DFT results

indium(I) bromide [Cmcm] by r2SCAN → conventional cell volume 260.1 Å³, number of atoms in the cell 8
bismuth antimonide [Pnma] by r2SCAN → conventional cell volume (8 atoms) 280.7 Å³
Ti2Sn2TeS3Se4 [P1] by MACE-MPA-0 (machine-learned potential) → conventional cell volume 375.1 Å³, number of atoms in the cell 12
ZrIr8 [I4/mmm] by PBEsol → conventional cell volume 263.9 Å³, number of formula units Z 2
Sr4As2O [I4/mmm] by PBEsol → conventional cell volume 373.7 Å³, number of formula units Z 2
Ga2GeTe [I-42d] by HSE06+D3 → conventional cell volume 409.4 Å³, number of formula units Z 4
zirconium nitride fluoride [Pnma] by r²SCAN+D4 → conventional cell volume (12 atoms) 143.6 Å³
ordered Sn0.5Si0.5O2 [P2] by r²SCAN+rVV10 → conventional cell volume 254.9 Å³, number of atoms in the cell 18
BaAu3Ga [I4mm] by r²SCAN+SOC → conventional cell volume (Z = 2) 232.9 Å³
Al5Ti4 [I4/mmm] by r2SCAN → conventional cell volume (18 atoms) 288.7 Å³
Y3Sb2Te3 [I4/mmm] by r²SCAN+rVV10 → conventional cell volume 477.6 Å³, number of formula units Z 2
AgPdKAs2 [Cmcm] by r²SCAN+rVV10 → conventional cell volume 440.0 Å³, number of atoms in the cell 20
AlCuMo3Nb3 [Pmm2] by vdW-DF-C09 → conventional cell volume (8 atoms) 125.4 Å³
InCu [I4/m] by r2SCAN → conventional cell volume 305.3 Å³, number of formula units Z 8
V2NAs [P6_3/mmc] by PET-OMAD-S (machine-learned potential) → conventional cell volume 91.27 Å³, number of formula units Z 2
Fe2ZnS4 [Fd-3m] by PBE → conventional cell volume 922.8 Å³, number of atoms in the cell 56